Computed values

Crystal  Symmetry  Functional  Result  experiment
AgHg2InS4  I-42m  r²SCAN+rVV10  Vzz at the S nucleus -5.40 ×10²¹ V/m²; ηQ(S) 0.38; S NQCC (absolute value) 9.07 MHz; highest ν_NQR(S) 4.64 MHz  -
MnPd5Ge  P4/mmm  r2SCAN  average partial charge on manganese by Bader partitioning 0.97 e; average partial charge on palladium by Bader partitioning -0.31 e; average partial charge on germanium by Bader partitioning 0.56 e  -
orthorhombic WB  -  r2SCAN  D_calc 15.63 g/cc; decomposition energy (negative if stable) 15 meV per atom; crystal binding energy relative to isolated atoms 7.44 eV per atom; density of states at the Fermi level 0.38 per eV per atom  density 15.73 g/cm³ (orthorhombic high-temperature form); WB (tetragonal, I41/amd): cohesive energy 7.73 eV per atom (atomization energy from thermochemical data at 298 K)
K6Sn3As5  Pmmn  r²SCAN+rVV10  E above hull 0.0 meV per atom; crystal binding energy relative to isolated atoms 2.80 eV per atom; D_calc 3.74 g/cc; SOC-corrected formation energy -0.569 eV per atom  -
Cu2AuGa  Pmmn  r2SCAN  N(EF) with SOC 0.30 per eV per atom  -
Ba3ScBi3  P21/c  r²SCAN+rVV10  C11 49.8 GPa; C12 20.8 GPa; C13 19.2 GPa; C22 40.5 GPa; C23 19.6 GPa; C33 49.2 GPa  -
BaPd12Ge6  R-3m  r2SCAN  density of electronic states at εF 0.45 per eV per atom  -
Ba2SnS4  Ama2  r²SCAN+rVV10 and r²SCAN  C44 16.3 GPa; C55 15.4 GPa; C66 18.4 GPa  -